Calculated properties

| compound | symmetry | case | theory | remark | result |
|---|---|---|---|---|---|
| Al6Ga2Mn | P-62m | +2% uniaxial deformation along [0001] | WC | doubtful | density of states within about 0.2 eV of the Fermi level 0.355 states/eV per atom |
| Sn2Rh | I4/mcm | - | MS-B86bl | - | density of states within about 0.2 eV of the Fermi level 0.391 states/eV per atom |
| ZnCuEu2 | R3m | - | rVV10+SOC | - | density of states within about 0.2 eV of the Fermi level 2.001 states/eV per atom; largest spin moment on one atom 6.581 μB; largest orbital moment on one atom, in size 0.313 μB |
| Pd3Cu5Ni | Imm2 | - | r²SCAN | - | density of states within about 0.2 eV of the Fermi level 0.598 states/eV per atom |
| MoCu3Te4 | P-43m | - | LDA | - | density of states within about 0.2 eV of the Fermi level 0.817 states/eV per atom; shear modulus (Hill average) 19.91 GPa; Young's modulus (Hill average) 51.30 GPa; elastic constant C11 61.39 GPa; elastic constant C12 29.98 GPa; elastic constant C44 23.33 GPa |
| MnMo2Ti | F-43m | - | HSE06 | - | density of states within about 0.2 eV of the Fermi level 0.763 states/eV per atom; mean Fermi velocity 4.408 10⁵ m/s; shear modulus (Hill average) 81.05 GPa; Young's modulus (Hill average) 218.3 GPa; elastic constant C11 430.9 GPa; elastic constant C12 140.4 GPa |
| OsMn3Y2Si4 | P-4m2 | - | HISS | - | density of states within about 0.2 eV of the Fermi level 0.302 states/eV per atom; spin polarisation near the Fermi level -45.84 %; largest spin moment on one atom 4.228 μB |
| In2Cu2Pd3 | R-3m | (0001) plane strained biaxially by +1%, remaining dimensions unchanged | r2SCAN+SOC | - | density of states within about 0.2 eV of the Fermi level 0.347 states/eV per atom |
| (0 1 0)-oriented SnNb2Hf surface | P21/m | 3.6 Å thick | SCAN+rVV10 | - | density of states within about 0.2 eV of the Fermi level 0.986 states/eV per atom |
| Cu3Au | Pmm2 | - | HSE12s | - | density of states within about 0.2 eV of the Fermi level 0.206 states/eV per atom; mean Fermi velocity 11.94 10⁵ m/s |
| Pt4ScY3 | P4/mmm | - | vdW-DF3-opt2 | doubtful | density of states within about 0.2 eV of the Fermi level 0.518 states/eV per atom |
| CSi7 | Cm | - | PBEsol | - | density of states within about 0.2 eV of the Fermi level 0.069 states/eV per atom |
| FeCaSrGeO6 | F-43m | - | PBEsol+U+SOC | - | density of states within about 0.2 eV of the Fermi level 0.479 states/eV per atom; largest spin moment on one atom 4.145 μB; largest orbital moment on one atom, in size 0.013 μB |
| Al7Ag | Fm-3m | - | r2SCAN+SOC | - | density of states within about 0.2 eV of the Fermi level 0.277 states/eV per atom |
| AlCu3Co | I4mm | - | AM05 | - | density of states within about 0.2 eV of the Fermi level 0.774 states/eV per atom; spin polarisation near the Fermi level -56.75 %; largest spin moment on one atom 1.264 μB |
| WNb2C2 | R3m | - | OFR2 | - | density of states within about 0.2 eV of the Fermi level 0.505 states/eV per atom |
| (1 0 0)-oriented Hf2Te surface | C2/m | 15.1 Å thick | r²SCAN | - | density of states within about 0.2 eV of the Fermi level 0.652 states/eV per atom |
| In3Ti4 | - | slab model of the (0001) surface, ~12 Å thick ({0001} of the parent hexagonal lattice), outermost In replaced by Ga | optB88-vdW | - | density of states within about 0.2 eV of the Fermi level 1.179 states/eV per atom; spin polarisation near the Fermi level 8.40 %; largest spin moment on one atom 0.855 μB |
| Ta3MoN4 | P2/m | (110) surface, 10.0 Å film | HSE06 | - | density of states within about 0.2 eV of the Fermi level 0.298 states/eV per atom |
| (1 1 0)-oriented Ga2Ag3Sc2 surface | Cmmm | 12.0 Å thick | HSE06 | - | density of states within about 0.2 eV of the Fermi level 0.416 states/eV per atom |
| Mn2HfAs2 | I4/mmm | +0.5% isotropic strain within the (110) plane | r²SCAN | - | density of states within about 0.2 eV of the Fermi level 0.759 states/eV per atom; energy relative to the unstrained cell 0.621 meV/atom; mean in-plane stress, positive in tension 1.152 GPa |
| full-Heusler ZrCo2Ga | Fm-3m | - | r²SCAN | - | density of states within about 0.2 eV of the Fermi level 0.359 states/eV per atom; mean Fermi velocity 3.999 10⁵ m/s; spin polarisation near the Fermi level 78.51 %; largest spin moment on one atom 0.775 μB |
| BaSbAs | P21/m | +1% uniaxial deformation along [001] | r²SCAN | doubtful | density of states within about 0.2 eV of the Fermi level 0.292 states/eV per atom |
| anti-NiAs-type niobium nitride | - | - | optPBE-vdW | - | density of states within about 0.2 eV of the Fermi level 0.208 states/eV per atom; mean Fermi velocity 4.301 10⁵ m/s |
| Pt3Mg2Si | R-3m | - | SCAN | - | density of states within about 0.2 eV of the Fermi level 0.220 states/eV per atom |
| TiO (titanium monoxide) | P-62m | - | HSE06 | - | density of states within about 0.2 eV of the Fermi level 0.063 states/eV per atom |
| ZrTe2 (zirconium ditelluride) | R-3m | -2.4% uniaxial deformation along [11-20] | vdW-DF3-opt2 | - | density of states within about 0.2 eV of the Fermi level 0.330 states/eV per atom; mean Fermi velocity 5.397 10⁵ m/s; energy relative to the unstrained cell 3.476 meV/atom; uniaxial stress, positive in tension -1.613 GPa |
| Cu3NS4 | I-42m | with the lattice vectors of Cu3BS4 | PBEsol | - | density of states within about 0.2 eV of the Fermi level 0.337 states/eV per atom |
| CuIr2Ti | I4/mmm | - | optB88-vdW | - | density of states within about 0.2 eV of the Fermi level 0.815 states/eV per atom; mean Fermi velocity 3.828 10⁵ m/s |
| Al2Ti6C | P4/mmm | with the lattice vectors of Ti6Ga2C | LDA | - | density of states within about 0.2 eV of the Fermi level 0.994 states/eV per atom |
| Rh2W | Cmcm | - | HSE06 | - | density of states within about 0.2 eV of the Fermi level 0.569 states/eV per atom |
| Au4HfMg3 | P4/mmm | - | r²SCAN | - | density of states within about 0.2 eV of the Fermi level 0.441 states/eV per atom; shear modulus (Hill average) 28.60 GPa; Young's modulus (Hill average) 78.21 GPa; elastic constant C11 106.9 GPa; elastic constant C12 96.61 GPa; elastic constant C13 87.06 GPa |